DFT results

r2SCAN meta-GGA predicts that BaCu2Sn2 (P4/nmm) has a computed band gap of 0.0 eV.
r²SCAN+U+rVV10 predicts that TlAgMnCl4 (P2_1/m, monoclinic) has a computed band gap of 3.5 eV.